Calculated properties

crystal, space group, functional, result
NaAg2BiO4, "P4/nmm, no. 129", DFT (r2SCAN), permittivity at 633 nm (ε1) 3.1; permittivity at 633 nm (ε2) 2.9
α-silver antimony disulfide, "C2/c, no. 15", r2SCAN + spin-orbit coupling, valence spin splitting 0.00 meV; valence spin splitting coefficient α 0.00 eV Å; conduction spin splitting 0.00 meV; conduction spin splitting coefficient α 0.00 eV Å